Simulation summary

Calculations on the Sc-Co-Sn compound Sc2CoSn6 (space group Cmmm) with DFT-r2SCAN yield an atomic volume of 22.3 Å^3/atom.